DFT results

Na3O8Sc3Sn (R-3m)
functional: r²SCAN
convex hull distance ΔE_hull: 49 meV per atom
cohesion energy: 5.59 eV per atom
density: 3.96 g cm⁻³
ΔH_f (incl. SOC): -2.836 eV per atom

AgCa5O6 (C2/m)
functional: r²SCAN
K_0: 114 GPa

Br2K5NaO2 (Amm2)
functional: r2SCAN+rVV10
calculated direct gap E_g^dir: 1.62 eV

AgPuS3Tl (Cmcm)
functional: r²SCAN
calculated band gap E_g: 0.29 eV